Task: estimate the LDA result for Mo2SSe3 (P3m1).
Answer: conventional cell volume 113.0 Å³ and number of formula units Z 1

Task: estimate the r2SCAN result for intermetallic Co3Pt2 (Fdd2).
Answer: conventional cell volume 518.8 Å³, number of formula units Z 8 and volume per atom 12.97 Å³

Task: estimate the PET-OMAD-S (machine-learned potential) result for molybdenum zirconium nitride (MoZrN2) (P-6m2).
Answer: conventional cell volume (Z = 1) 42.70 Å³

Task: estimate the r²SCAN+rVV10 result for CsBaBi (P-62m).
Answer: conventional cell volume 436.3 Å³ and number of atoms in the cell 9

Q: What does r²SCAN+D4 give for Cl6 I1 P1 (P-42_1m)?
A: The conventional cell volume (16 atoms) is 493.8 Å³ and the volume per atom is 30.86 Å³.

Q: What does rVV10 give for CO2 (Pa-3)?
A: The conventional cell volume is 163.6 Å³ and the number of formula units Z is 4.

Task: estimate the MACE-MPA-0 (machine-learned potential) result for strontium scandium niobium oxide (SrSc2NbO6) (Pmc2_1).
Answer: conventional cell volume (Z = 2) 245.1 Å³ and volume per atom 12.26 Å³

Task: estimate the r²SCAN+U result for ruthenium tantalum oxide (RuTa2O6) (P4_2/mnm).
Answer: conventional cell volume 209.5 Å³, number of atoms in the cell 18 and volume per atom 11.64 Å³

Task: estimate the rVV10 result for magnesium tin oxide (MgSn3O4) (P4mm).
Answer: conventional cell volume (8 atoms) 146.7 Å³ and volume per atom 18.34 Å³

Q: What does HSE06+D3(BJ) give for C30H32N2O2 (P-1) (remark: doubtful: the cell isn't fully relaxed)?
A: The conventional cell volume (66 atoms) is 569.2 Å³ and the volume per atom is 8.624 Å³.

Q: What does SOGGA11 give for Al1 Ga1 N1 P1 (P3m1)?
A: The conventional cell volume (8 atoms) is 121.1 Å³.

Q: What does MACE-MPA-0 (machine-learned potential) give for rutile MoO2?
A: The conventional cell volume is 73.19 Å³ and the number of atoms in the cell is 6.

Q: What does optB88-vdW give for ZrSnSe4 (P2/m)?
A: The conventional cell volume (Z = 1) is 162.3 Å³.

Task: estimate the r2SCAN result for BaBeO2 (Cmce).
Answer: conventional cell volume 416.3 Å³ and number of atoms in the cell 32

Task: estimate the MS0 result for RuRh2Pt (I-4m2).
Answer: conventional cell volume (Z = 2) 110.1 Å³ and volume per atom 13.76 Å³

Q: What does r2SCAN give for intermetallic Sc3RhCo2 (P4/mmm)?
A: The conventional cell volume is 95.03 Å³ and the number of formula units Z is 1.